At the revPBE level, CHf₂Sn MAX phase shows a volume of the unit cell (Z = 2) of 142.4 Å³.
According to PBEsol, omeiite (As₂Os) [No. 58] has a volume of the unit cell (6 atoms) of 101.2 Å³.
At the r2SCAN level, GdRu3B2 [P6/mmm] shows a volume of the unit cell (6 atoms) of 78.96 Å³.
At the r2SCAN level, rocksalt FK shows a volume of the unit cell (Z = 4) of 150.4 Å³.
At the PBE+D3(BJ) level, GaSSbSe₂ [No. 6] shows a volume of the unit cell of 244.4 Å³ and a number of formula units Z of 2.
At the HSE06 level, Ag₈CaSr₃ [No. 8] shows a volume of the unit cell of 620.7 Å³ and a number of formula units Z of 2.
According to r2SCAN, AgAlHfPd [No. 216] has a volume of the unit cell (Z = 4) of 270.4 Å³ and a volume per atom of 16.90 Å³.
At the r2SCAN level, Co₂Ga₅Pr [No. 71] shows a volume of the unit cell (16 atoms) of 265.8 Å³ and a volume per atom of 16.61 Å³.
According to r2SCAN, Ti2AuN [P63/mmc] has a volume of the unit cell (8 atoms) of 106.6 Å³ and a volume per atom of 13.33 Å³.
At the PET-OMat-S (machine-learned potential) level, CdMo₃ [No. 223] shows a volume of the unit cell of 132.8 Å³ and a number of formula units Z of 2.
According to PET-OMat-S (machine-learned potential), CuMoO₄ [No. 63] has a volume of the unit cell (Z = 4) of 324.6 Å³ and a volume per atom of 13.53 Å³.
According to r2SCAN+rVV10, AlNbO₆Pb₂ [No. 25] has a volume of the unit cell of 122.0 Å³ and a number of formula units Z of 1.
According to r2SCAN, AgRhSr₂ [No. 123] has a volume of the unit cell of 104.8 Å³, a number of atoms in the cell of 4 and a volume per atom of 26.21 Å³.
According to PET-OMAD-S (machine-learned potential), Au₂In₃PdSn₆ [No. 8] has a volume of the unit cell of 594.1 Å³ and a number of atoms in the cell of 24.
According to r2SCAN, MgIn2Te4 [I-4] has a volume of the unit cell of 506.5 Å³ and a number of formula units Z of 2.
At the PBEsol level, CaO₆Sr₂W [No. 14] shows a volume of the unit cell (Z = 2) of 273.2 Å³.
According to PET-OMat-S (machine-learned potential), KHBr2 [R-3m] has a volume of the unit cell (hexagonal axes) of 457.6 Å³ and a number of formula units Z of 3.
At the r2SCAN level, Al₂As₅Ga₂In₃P₂ [No. 8] shows a volume of the unit cell (28 atoms) of 682.2 Å³.
According to PBEsol, MgO₄S [No. 63] has a volume of the unit cell of 265.1 Å³ and a number of atoms in the cell of 24.
At the PET-OMAD-S (machine-learned potential) level, CdSe₅Zn₄ [No. 8] shows a volume of the unit cell of 469.3 Å³, a number of formula units Z of 2 and a volume per atom of 23.47 Å³.
At the r2SCAN level, AlCo₂Ru [No. 225] shows a volume of the unit cell (Z = 4) of 197.6 Å³.
At the r2SCAN level, GaHf₂Zn₂ [No. 12] shows a volume of the unit cell (20 atoms) of 345.8 Å³.
According to PBEsol, AgAlSe₃Zn [No. 1] has a volume of the unit cell (6 atoms) of 141.1 Å³.
According to LAK, Mg₃STe₂ [No. 44] has a volume of the unit cell of 361.5 Å³ and a number of atoms in the cell of 12.